According to r2SCAN+rVV10, Rb3BiU3Se8 (R-3m, #166) has an energy above hull of 7 meV/atom, a cohesive energy of 4.41 eV/atom, a states at Fermi level of 0.23 per eV per atom, an unenhanced Sommerfeld coefficient of 8.2 mJ/(mol K²), a density of 6.02 g/cm³ and a formation energy with spin-orbit coupling of -1.402 eV/atom.
At the r2SCAN level, LaPd5Au2 (I4/mmm) shows an energy above hull of 53 meV/atom, a cohesive energy of 4.37 eV/atom, a states at Fermi level of 0.26 per eV per atom, an unenhanced Sommerfeld coefficient of 4.80 mJ/(mol K²), a density of 12.7 g/cm³ and a formation energy with spin-orbit coupling of -0.457 eV/atom.